crystal, space group, system, method, result
TiMo₃CN₃, P3m1, -, SevenNet-l3i5 (machine-learned potential), lowest optical phonon at the zone centre (negative if imaginary) 64.32 cm⁻¹
HfTi₂Au, P4/mmm, at the lattice parameters of HfZr₂Au, r2SCAN, lowest optical phonon at the zone centre (negative if imaginary) 42.11 cm⁻¹
AlBP₂, R3m, external pressure of 8 GPa, r2SCAN, lowest optical phonon at the zone centre (negative if imaginary) 134.4 cm⁻¹
Li₂YO₆I, R-3, -, r2SCAN, lowest optical phonon at the zone centre (negative if imaginary) 161.9 cm⁻¹; mean electronic relative permittivity 3.397; long-wavelength refractive index (mean over directions) 1.843; birefringence (extraordinary less ordinary index) 0.029